Simulation summary

Compound, Space group, System, Theory, Remark, Result, measured
single-layer α-In₂Se₃ (tetrahedral In down) contacted by Cu (111), -, -, r2SCAN+rVV10, -, unrelaxed work of separation W_sep 0.646 J m-2; interfacial separation d_int 2.47 Å; contact work function 5.06 eV; vacuum level shift on adding the 2D layer 0.571 eV, -
orthorhombic HfSc₃As₄, No. 65, -, r2SCAN, -, shear elastic modulus 69.2 GPa; Young's modulus E 169 GPa; Poisson's ratio 0.22; mass per unit volume 6.30 g/cc; bulk modulus −V(∂P/∂V) 102 GPa; AU 0.45, -
orthorhombic Ni₅Mn, No. 38, -, HSE06, -, calculated electronic band gap 0.00 eV, -
monoclinic Ga₂In₂Mg₃, No. 12, -, r2SCAN, -, partial DOS of In 5s states at EF per eV and In atom 0.12; partial DOS of In 5p states at EF per eV and In atom 0.33; partial DOS of Ga 4s states at EF per eV and Ga atom 0.10; partial DOS of Ga 4p states at EF per eV and Ga atom 0.40, -
monoclinic BiCsSiS₄, No. 14, -, r2SCAN+rVV10, -, effective mass of electrons along the crystallographic b axis 0.60 m_0; me* along c 1.0 m_0; electron effective mass perpendicular to the bc plane 5.7 m_0, -
Ca2CuIrO6, P-1, -, r2SCAN, -, elastic tensor component C24 1.8 GPa; elastic tensor component C25 6.2 GPa; elastic tensor component C26 -0.3 GPa; elastic tensor component C34 -19.6 GPa; elastic tensor component C35 3.3 GPa; elastic tensor component C36 -0.5 GPa, -
trigonal CsRhSe₂O₈, No. 147, -, r2SCAN, -, average Bader charge of Cs 0.92 e; average Bader charge of Rh 1.55 e; average Bader charge of Se 2.91 e; average Bader charge of O -1.04 e, -
Pt2Zn13, P-1, -, r2SCAN, -, density of states at the Fermi level with spin-orbit coupling 0.21 per eV per atom; spin-orbit-corrected cohesive energy E_coh 2.17 eV/atom, -
CoGaTeO6, P42nm, -, r2SCAN+U, -, electric field gradient Vzz at Co -1.47 ×10²¹ V/m²; cobalt electric field gradient (EFG) asymmetry parameter 0.24; Co quadrupolar coupling magnitude 14.9 MHz; position of the highest-frequency peak in the cobalt NQR spectrum 3.18 MHz; electric field gradient Vzz at Ga -2.21 ×10²¹ V/m²; gallium electric field gradient (EFG) asymmetry parameter 0.50, -
C12H12BIN2O3, P-1, -, r2SCAN+rVV10 shifted to the HSE06 gap, -, "n(589 nm) at 41° from the b axis 1.56; index of refraction at 28° to the a-axis for a wavelength of 589 nm 1.93; n (λ = 589 nm, E at 21° to c) 2.06", -
orthorhombic Zn₅Ir₃, No. 65, -, r2SCAN, with spin-orbit coupling, formation energy ΔEcp relative to the most competing phases 52 meV per atom, -
tetragonal In₅RhZr, No. 123, -, r2SCAN, -, plasma frequency 4.89 eV; root-mean-square Fermi velocity 7.61 ×10⁵ m/s; ρ0λ product 16.2 ×10⁻¹⁶ Ω m²; lowest Drude plasma frequency 3.55 eV; Drude plasma energy (maximum over directions) 5.43 eV; resistivity × MFP along the best axis 13.3 ×10⁻¹⁶ Ω m², -
monoclinic indium germanate, -, -, LDA, -, calculated electronic band gap 1.94 eV, band gap = 4.43 eV
Mo₂S₃ in contact with GaN (0001), -, -, r2SCAN with HSE06 band edges, this method failed its lab check, barrier height ΦBn 0.71 eV; barrier height ΦBp 2.44 eV, -
monoclinic CoPbLi₄O₆, No. 5, -, r2SCAN+U, -, hole effective mass along the b axis 1.8 m_0; hole effective mass at 6° from the c* axis 2.9 m_0; mh* (6° from a) 5.3 m_0, -
BaZnPb, P63/mmc, -, r2SCAN, -, density of states at the Fermi level with spin-orbit coupling 0.16 per eV per atom, -
NbPt3, P21/m, -, AM05, -, calculated electronic band gap 0.00 eV, -
LaPt2Sn2, P21/m, "(001) surface, ending in La over Sn", r2SCAN, -, work function Φ 2.10 eV, -
Zr3NiIr2Zn3, P-62m, -, r2SCAN, -, electric field gradient Vzz at Zr 5.22 ×10²¹ V/m²; zirconium electric field gradient (EFG) asymmetry parameter 0.18; Zr quadrupolar coupling magnitude 22.2 MHz; position of the highest-frequency peak in the zirconium NQR spectrum 6.62 MHz; electric field gradient Vzz at Ni 1.33 ×10²¹ V/m²; nickel electric field gradient (EFG) asymmetry parameter 0.00, -
orthorhombic MnTi₃, No. 71, -, r2SCAN, -, ρλ along the worst axis 17.2 ×10⁻¹⁶ Ω m², -
HgCdTe₂ (100) (P4̄m2) [zincblende (110)]/SrO (100) (Fm3̄m), -, -, r2SCAN+rVV10 with HSE06 band edges, -, VBM of HgCdTe₂ relative to SrO 1.72 eV; CBM of HgCdTe₂ relative to SrO -2.62 eV, -
HoRuSi, Pnma, -, r2SCAN, -, unscreened Drude plasma energy 2.96 eV; minimum unscreened ħω_p over polarizations 2.06 eV; lowest volume plasmon energy Ep 17.74 eV; solar absorptivity of the opaque material 49 %; visible light transmission (VLT) through a 10 nm film 27 %; width of the photon-energy range with hyperbolic dispersion 0.00 eV, -
tetradymite-type Sb₂Te₂Se, No. 166, selenium vacancy, DD-RSH-CAM, -, E(+2/+1) - E_VBM 0.21 eV; E_CBM - E(+2/+1) 0.00 eV; E(+1/0) - E_VBM 0.21 eV; E_CBM - E(+1/0) 0.00 eV, -
monoclinic MoInO₆, No. 3, -, r2SCAN+rVV10, -, magnetic moment per atom 0.00 μB per atom, -